DFT results

We ran HSE06 + SOC on electrons in PbReO₄Cl (Pmn2₁, orthorhombic) and found that its Seebeck coefficient S at T = 900 K and doping concentration 1e+18 cm⁻³ is -775 μV K⁻¹, its Seebeck coefficient S at T = 900 K and doping concentration 1e+19 cm⁻³ is -576 μV K⁻¹, its Seebeck coefficient S at T = 900 K and doping concentration 1e+20 cm⁻³ is -378 μV K⁻¹ and its Seebeck coefficient S at T = 900 K and doping concentration 1e+21 cm⁻³ is -179 μV K⁻¹.

We ran HSE06 + SOC on electrons in EuGe2-type strontium digermanide and found that its Seebeck coefficient S at T = 900 K and doping concentration 1e+18 cm⁻³ is -41 μV K⁻¹, its Seebeck coefficient S at T = 900 K and doping concentration 1e+19 cm⁻³ is -42 μV K⁻¹, its Seebeck coefficient S at T = 900 K and doping concentration 1e+20 cm⁻³ is -51 μV K⁻¹ and its Seebeck coefficient S at T = 900 K and doping concentration 1e+21 cm⁻³ is -73 μV K⁻¹.

When holes in YTa₃O₉ (P2₁/m, monoclinic) is calculated with r²SCAN + SOC, the Seebeck coefficient S at T = 900 K and doping concentration 1e+18 cm⁻³ is 843 μV K⁻¹, the Seebeck coefficient S at T = 900 K and doping concentration 1e+19 cm⁻³ is 645 μV K⁻¹, the Seebeck coefficient S at T = 900 K and doping concentration 1e+20 cm⁻³ is 446 μV K⁻¹ and the Seebeck coefficient S at T = 900 K and doping concentration 1e+21 cm⁻³ is 248 μV K⁻¹.

We ran r²SCAN + SOC on electrons in rubidium hexafluoroarsenate(V) (RbAsF₆) (R3̄, rhombohedral) and found that its Seebeck coefficient S at T = 900 K and doping concentration 1e+18 cm⁻³ is -622 μV K⁻¹, its Seebeck coefficient S at T = 900 K and doping concentration 1e+19 cm⁻³ is -424 μV K⁻¹, its Seebeck coefficient S at T = 900 K and doping concentration 1e+20 cm⁻³ is -232 μV K⁻¹ and its Seebeck coefficient S at T = 900 K and doping concentration 1e+21 cm⁻³ is -77 μV K⁻¹.

We ran r²SCAN + SOC on holes in CuGaSeS (Cc) (remark: The undoped crystal's own electrons and holes change the coefficient by 10 μV/K or more up to 10¹⁸ per cm³ at 900 K, and the second set's often at heavier doping and lower temperature too. Those values hang on the gap, and on giving electrons and holes the same relaxation time. r2SCAN usually makes a gap too narrow. HSE06 gives these bands a gap of 1.72 eV) and found that its Seebeck coefficient S at T = 900 K and doping concentration 1e+18 cm⁻³ is 596 μV K⁻¹, its Seebeck coefficient S at T = 900 K and doping concentration 1e+19 cm⁻³ is 521 μV K⁻¹, its Seebeck coefficient S at T = 900 K and doping concentration 1e+20 cm⁻³ is 331 μV K⁻¹ and its Seebeck coefficient S at T = 900 K and doping concentration 1e+21 cm⁻³ is 168 μV K⁻¹.

We ran HSE06 + SOC on holes in BeCN₂ (I4̄2d, tetragonal) and found that its Seebeck coefficient S at T = 900 K and doping concentration 1e+18 cm⁻³ is 814 μV K⁻¹, its Seebeck coefficient S at T = 900 K and doping concentration 1e+19 cm⁻³ is 616 μV K⁻¹, its Seebeck coefficient S at T = 900 K and doping concentration 1e+20 cm⁻³ is 418 μV K⁻¹ and its Seebeck coefficient S at T = 900 K and doping concentration 1e+21 cm⁻³ is 223 μV K⁻¹.

We ran r²SCAN + SOC on electrons in ordered Ga₀.₅Al₀.₅BO₃ (R3̄, rhombohedral) and found that its Seebeck coefficient S at T = 900 K and doping concentration 1e+18 cm⁻³ is -661 μV K⁻¹, its Seebeck coefficient S at T = 900 K and doping concentration 1e+19 cm⁻³ is -463 μV K⁻¹, its Seebeck coefficient S at T = 900 K and doping concentration 1e+20 cm⁻³ is -268 μV K⁻¹ and its Seebeck coefficient S at T = 900 K and doping concentration 1e+21 cm⁻³ is -96 μV K⁻¹.

When electrons in IrSbTe (P2₁3, cubic) is calculated with r²SCAN + SOC (remark: The undoped crystal's own electrons and holes change the coefficient by 10 μV/K or more up to 10¹⁹ per cm³ at 900 K, and the second set's often at heavier doping and lower temperature too. Those values hang on the gap, and on giving electrons and holes the same relaxation time. r2SCAN usually makes a gap too narrow. HSE06 gives these bands a gap of 1.22 eV), the Seebeck coefficient S at T = 900 K and doping concentration 1e+18 cm⁻³ is -150 μV K⁻¹, the Seebeck coefficient S at T = 900 K and doping concentration 1e+19 cm⁻³ is -447 μV K⁻¹, the Seebeck coefficient S at T = 900 K and doping concentration 1e+20 cm⁻³ is -275 μV K⁻¹ and the Seebeck coefficient S at T = 900 K and doping concentration 1e+21 cm⁻³ is -151 μV K⁻¹.

When holes in Ag₂In₂SiS₆ (Cc, monoclinic) is calculated with r²SCAN + SOC, the Seebeck coefficient S at T = 900 K and doping concentration 1e+18 cm⁻³ is 742 μV K⁻¹, the Seebeck coefficient S at T = 900 K and doping concentration 1e+19 cm⁻³ is 545 μV K⁻¹, the Seebeck coefficient S at T = 900 K and doping concentration 1e+20 cm⁻³ is 350 μV K⁻¹ and the Seebeck coefficient S at T = 900 K and doping concentration 1e+21 cm⁻³ is 172 μV K⁻¹.

When holes in ordered Mg₀.₅Zn₀.₅S (Pmc2₁, orthorhombic) is calculated with HSE06 + SOC, the Seebeck coefficient S at T = 900 K and doping concentration 1e+18 cm⁻³ is 772 μV K⁻¹, the Seebeck coefficient S at T = 900 K and doping concentration 1e+19 cm⁻³ is 574 μV K⁻¹, the Seebeck coefficient S at T = 900 K and doping concentration 1e+20 cm⁻³ is 377 μV K⁻¹ and the Seebeck coefficient S at T = 900 K and doping concentration 1e+21 cm⁻³ is 189 μV K⁻¹.

When holes in BaSrSn (Pnma, orthorhombic) is calculated with r²SCAN + SOC (remark: The undoped crystal's own electrons and holes change the coefficient by 10 μV/K or more up to 10¹⁹ per cm³ at 600 K and up to 10²⁰ at 900 K, and the second set's often at heavier doping and lower temperature too. Those values, of which some even have their sign reversed, hang on the gap, and on giving electrons and holes the same relaxation time. r2SCAN usually makes a gap too narrow. HSE06 gives these bands a gap of 0.33 eV), the Seebeck coefficient S at T = 900 K and doping concentration 1e+18 cm⁻³ is -70 μV K⁻¹, the Seebeck coefficient S at T = 900 K and doping concentration 1e+20 cm⁻³ is 192 μV K⁻¹ and the Seebeck coefficient S at T = 900 K and doping concentration 1e+21 cm⁻³ is 72 μV K⁻¹.

When electrons in pyrochlore Sn₂Ta₂O₇ is calculated with r²SCAN + SOC, the Seebeck coefficient S at T = 900 K and doping concentration 1e+18 cm⁻³ is -800 μV K⁻¹, the Seebeck coefficient S at T = 900 K and doping concentration 1e+19 cm⁻³ is -606 μV K⁻¹, the Seebeck coefficient S at T = 900 K and doping concentration 1e+20 cm⁻³ is -408 μV K⁻¹ and the Seebeck coefficient S at T = 900 K and doping concentration 1e+21 cm⁻³ is -213 μV K⁻¹.

We ran r²SCAN + SOC on electrons in BaZr4(PO4)6 (R-3) (remark: The electrons are so heavy that they may hop rather than move in bands, which the calculation assumes) and found that its Seebeck coefficient S at T = 900 K and doping concentration 1e+18 cm⁻³ is -797 μV K⁻¹, its Seebeck coefficient S at T = 900 K and doping concentration 1e+19 cm⁻³ is -598 μV K⁻¹, its Seebeck coefficient S at T = 900 K and doping concentration 1e+20 cm⁻³ is -400 μV K⁻¹ and its Seebeck coefficient S at T = 900 K and doping concentration 1e+21 cm⁻³ is -203 μV K⁻¹.

We ran HSE06 + SOC on holes in Rb₂PdI₂Br₄ (I4/mmm, tetragonal) and found that its Seebeck coefficient S at T = 900 K and doping concentration 1e+18 cm⁻³ is -43 μV K⁻¹, its Seebeck coefficient S at T = 900 K and doping concentration 1e+19 cm⁻³ is 496 μV K⁻¹, its Seebeck coefficient S at T = 900 K and doping concentration 1e+20 cm⁻³ is 325 μV K⁻¹ and its Seebeck coefficient S at T = 900 K and doping concentration 1e+21 cm⁻³ is 148 μV K⁻¹.

When electrons in TlC4O2F2 (P-1) is calculated with HSE06 + SOC, the Seebeck coefficient S at T = 900 K and doping concentration 1e+18 cm⁻³ is -641 μV K⁻¹, the Seebeck coefficient S at T = 900 K and doping concentration 1e+19 cm⁻³ is -443 μV K⁻¹, the Seebeck coefficient S at T = 900 K and doping concentration 1e+20 cm⁻³ is -248 μV K⁻¹ and the Seebeck coefficient S at T = 900 K and doping concentration 1e+21 cm⁻³ is -69 μV K⁻¹.

We ran r²SCAN + SOC on holes in Ga₂Se₂S (Cc, monoclinic) and found that its Seebeck coefficient S at T = 900 K and doping concentration 1e+18 cm⁻³ is 733 μV K⁻¹, its Seebeck coefficient S at T = 900 K and doping concentration 1e+19 cm⁻³ is 535 μV K⁻¹, its Seebeck coefficient S at T = 900 K and doping concentration 1e+20 cm⁻³ is 338 μV K⁻¹ and its Seebeck coefficient S at T = 900 K and doping concentration 1e+21 cm⁻³ is 150 μV K⁻¹.

We ran HSE06 + SOC on holes in diindium trisulfide (In₂S₃) (I4₁md, tetragonal) and found that its Seebeck coefficient S at T = 900 K and doping concentration 1e+18 cm⁻³ is 749 μV K⁻¹, its Seebeck coefficient S at T = 900 K and doping concentration 1e+19 cm⁻³ is 550 μV K⁻¹, its Seebeck coefficient S at T = 900 K and doping concentration 1e+20 cm⁻³ is 353 μV K⁻¹ and its Seebeck coefficient S at T = 900 K and doping concentration 1e+21 cm⁻³ is 161 μV K⁻¹.

We ran HSE06 + SOC on holes in ordered ZnSe₀.₈₇₅S₀.₁₂₅ (F4̄3m, cubic) and found that its Seebeck coefficient S at T = 900 K and doping concentration 1e+18 cm⁻³ is 665 μV K⁻¹, its Seebeck coefficient S at T = 900 K and doping concentration 1e+19 cm⁻³ is 467 μV K⁻¹, its Seebeck coefficient S at T = 900 K and doping concentration 1e+20 cm⁻³ is 275 μV K⁻¹ and its Seebeck coefficient S at T = 900 K and doping concentration 1e+21 cm⁻³ is 117 μV K⁻¹.

When electrons in NdBi₂O₄I (P4/mmm, tetragonal) is calculated with HSE06 hybrid DFT, the Seebeck coefficient S at T = 900 K and doping concentration 1e+18 cm⁻³ is -467 μV K⁻¹, the Seebeck coefficient S at T = 900 K and doping concentration 1e+19 cm⁻³ is -273 μV K⁻¹ and the Seebeck coefficient S at T = 900 K and doping concentration 1e+20 cm⁻³ is -109 μV K⁻¹.

We ran r²SCAN + SOC on holes in YbCuBi (P6₃mc, hexagonal) (remark: The undoped crystal's own electrons and holes change the coefficient by 10 μV/K or more up to 10²¹ per cm³ at 300 K, up to 10²¹ at 600 K and up to 10²¹ at 900 K, and the second set's often at heavier doping and lower temperature too. Those values, of which some even have their sign reversed, hang on the overlap, and on giving electrons and holes the same relaxation time. r2SCAN can close a real gap. HSE06 gives these bands no gap) and found that its Seebeck coefficient S at T = 900 K and doping concentration 1e+18 cm⁻³ is -73 μV K⁻¹, its Seebeck coefficient S at T = 900 K and doping concentration 1e+19 cm⁻³ is -73 μV K⁻¹, its Seebeck coefficient S at T = 900 K and doping concentration 1e+20 cm⁻³ is -73 μV K⁻¹ and its Seebeck coefficient S at T = 900 K and doping concentration 1e+21 cm⁻³ is -79 μV K⁻¹.

When holes in LiHC2O2 (P-1) is calculated with r²SCAN + SOC, the Seebeck coefficient S at T = 900 K and doping concentration 1e+18 cm⁻³ is 889 μV K⁻¹, the Seebeck coefficient S at T = 900 K and doping concentration 1e+19 cm⁻³ is 690 μV K⁻¹, the Seebeck coefficient S at T = 900 K and doping concentration 1e+20 cm⁻³ is 492 μV K⁻¹ and the Seebeck coefficient S at T = 900 K and doping concentration 1e+21 cm⁻³ is 295 μV K⁻¹.

When electrons in BeCdGe2As4 (I-4) is calculated with r²SCAN + SOC (remark: The undoped crystal's own electrons and holes change the coefficient by 10 μV/K or more up to 10¹⁹ per cm³ at 900 K, and the second set's often at heavier doping and lower temperature too. Those values hang on the gap, and on giving electrons and holes the same relaxation time. r2SCAN usually makes a gap too narrow. HSE06 gives these bands a gap of 0.91 eV), the Seebeck coefficient S at T = 900 K and doping concentration 1e+18 cm⁻³ is -225 μV K⁻¹, the Seebeck coefficient S at T = 900 K and doping concentration 1e+19 cm⁻³ is -333 μV K⁻¹, the Seebeck coefficient S at T = 900 K and doping concentration 1e+20 cm⁻³ is -178 μV K⁻¹ and the Seebeck coefficient S at T = 900 K and doping concentration 1e+21 cm⁻³ is -100 μV K⁻¹.

We ran HSE06 + SOC on electrons in yttrium diselenide (YSe₂) (P2₁/c, monoclinic) and found that its Seebeck coefficient S at T = 900 K and doping concentration 1e+18 cm⁻³ is 149 μV K⁻¹, its Seebeck coefficient S at T = 900 K and doping concentration 1e+19 cm⁻³ is -220 μV K⁻¹ and its Seebeck coefficient S at T = 900 K and doping concentration 1e+20 cm⁻³ is -137 μV K⁻¹.

When holes in ordered Ba₀.₅Ca₀.₅ZrO₃ (Imm2, orthorhombic) is calculated with HSE06 + SOC, the Seebeck coefficient S at T = 900 K and doping concentration 1e+18 cm⁻³ is 845 μV K⁻¹, the Seebeck coefficient S at T = 900 K and doping concentration 1e+19 cm⁻³ is 647 μV K⁻¹, the Seebeck coefficient S at T = 900 K and doping concentration 1e+20 cm⁻³ is 449 μV K⁻¹ and the Seebeck coefficient S at T = 900 K and doping concentration 1e+21 cm⁻³ is 253 μV K⁻¹.

We ran HSE06 + SOC on holes in alpha-silver gallate and found that its Seebeck coefficient S at T = 900 K and doping concentration 1e+18 cm⁻³ is 817 μV K⁻¹, its Seebeck coefficient S at T = 900 K and doping concentration 1e+19 cm⁻³ is 618 μV K⁻¹, its Seebeck coefficient S at T = 900 K and doping concentration 1e+20 cm⁻³ is 420 μV K⁻¹ and its Seebeck coefficient S at T = 900 K and doping concentration 1e+21 cm⁻³ is 224 μV K⁻¹.

When electrons in ordered CuInTe₁.₅S₀.₅ (C2, monoclinic) is calculated with HSE06 + SOC, the Seebeck coefficient S at T = 900 K and doping concentration 1e+18 cm⁻³ is -384 μV K⁻¹, the Seebeck coefficient S at T = 900 K and doping concentration 1e+19 cm⁻³ is -213 μV K⁻¹ and the Seebeck coefficient S at T = 900 K and doping concentration 1e+20 cm⁻³ is -132 μV K⁻¹.

When electrons in BaTiTeO₆ (P312, trigonal) is calculated with HSE06 + SOC, the Seebeck coefficient S at T = 900 K and doping concentration 1e+18 cm⁻³ is -651 μV K⁻¹, the Seebeck coefficient S at T = 900 K and doping concentration 1e+19 cm⁻³ is -453 μV K⁻¹, the Seebeck coefficient S at T = 900 K and doping concentration 1e+20 cm⁻³ is -260 μV K⁻¹ and the Seebeck coefficient S at T = 900 K and doping concentration 1e+21 cm⁻³ is -91 μV K⁻¹.

We ran r²SCAN + SOC on electrons in AgAsSeO6 (P312) (remark: The undoped crystal's own electrons and holes change the coefficient by 10 μV/K or more up to 10¹⁹ per cm³ at 900 K, and the second set's often at heavier doping and lower temperature too. Those values hang on the gap, and on giving electrons and holes the same relaxation time. r2SCAN usually makes a gap too narrow. HSE06 gives these bands a gap of 1.97 eV) and found that its Seebeck coefficient S at T = 900 K and doping concentration 1e+18 cm⁻³ is -268 μV K⁻¹, its Seebeck coefficient S at T = 900 K and doping concentration 1e+19 cm⁻³ is -300 μV K⁻¹ and its Seebeck coefficient S at T = 900 K and doping concentration 1e+20 cm⁻³ is -144 μV K⁻¹.

When holes in K2P2S6 (Immm) is calculated with HSE06 + SOC, the Seebeck coefficient S at T = 900 K and doping concentration 1e+18 cm⁻³ is 725 μV K⁻¹, the Seebeck coefficient S at T = 900 K and doping concentration 1e+19 cm⁻³ is 527 μV K⁻¹, the Seebeck coefficient S at T = 900 K and doping concentration 1e+20 cm⁻³ is 329 μV K⁻¹ and the Seebeck coefficient S at T = 900 K and doping concentration 1e+21 cm⁻³ is 141 μV K⁻¹.

When holes in Ba5Cd2Sb4O2 (C2/m) is calculated with HSE06 + SOC, the Seebeck coefficient S at T = 900 K and doping concentration 1e+18 cm⁻³ is -106 μV K⁻¹, the Seebeck coefficient S at T = 900 K and doping concentration 1e+19 cm⁻³ is 59 μV K⁻¹, the Seebeck coefficient S at T = 900 K and doping concentration 1e+20 cm⁻³ is 205 μV K⁻¹ and the Seebeck coefficient S at T = 900 K and doping concentration 1e+21 cm⁻³ is 78 μV K⁻¹.

We ran HSE06 + SOC on electrons in BaSn₂S₅ (Pccn, orthorhombic) and found that its Seebeck coefficient S at T = 900 K and doping concentration 1e+18 cm⁻³ is -592 μV K⁻¹, its Seebeck coefficient S at T = 900 K and doping concentration 1e+19 cm⁻³ is -396 μV K⁻¹, its Seebeck coefficient S at T = 900 K and doping concentration 1e+20 cm⁻³ is -218 μV K⁻¹ and its Seebeck coefficient S at T = 900 K and doping concentration 1e+21 cm⁻³ is -101 μV K⁻¹.

When electrons in Cu2ZrTeSe2 (C2/m) is calculated with r²SCAN + SOC (remark: The undoped crystal's own electrons and holes change the coefficient by 10 μV/K or more up to 10¹⁸ per cm³ at 300 K, up to 10¹⁹ at 600 K and up to 10²⁰ at 900 K, and the second set's often at heavier doping and lower temperature too. Those values, of which some even have their sign reversed, hang on the gap, and on giving electrons and holes the same relaxation time. r2SCAN usually makes a gap too narrow. HSE06 gives these bands a gap of 0.57 eV), the Seebeck coefficient S at T = 900 K and doping concentration 1e+18 cm⁻³ is 75 μV K⁻¹, the Seebeck coefficient S at T = 900 K and doping concentration 1e+19 cm⁻³ is 37 μV K⁻¹, the Seebeck coefficient S at T = 900 K and doping concentration 1e+20 cm⁻³ is -172 μV K⁻¹ and the Seebeck coefficient S at T = 900 K and doping concentration 1e+21 cm⁻³ is -66 μV K⁻¹.